DFT results

[r²SCAN with independent particles and r²SCAN's gap, at long wavelengths] chlorargyrite (silver(I) chloride), on the r2SCAN structure: refractive index = 2.17, birefringence = 0.000; vs lab value: refractive index = 2.07 (face centered cubic, at 600 nm)
[hybrid DFT (HSE06)] orthorhombic holmium ferrite (HoFeO3) (Pnma, No. 62), on the r2SCAN+D3 structure (remark: on the structure from r²SCAN+D3, of the electrons alone, at long wavelengths): refractive index = 2.23, birefringence = 0.0547; vs lab value: size of the birefringence = 0.042 (orthorhombic perovskite, at 633 nm)
[revPBE+D3] K2Mo2O7 (P-1) (remark: of the electrons alone, at long wavelengths): refractive index = 1.79, birefringence = 0.236
[DFT (LDA)] rock-salt LiCl (Fm-3m) (remark: of the electrons alone, at long wavelengths): refractive index = 1.78, birefringence = 0.000; vs lab value: refractive index = 1.662 (NaCl type, at 589 nm, 291 K)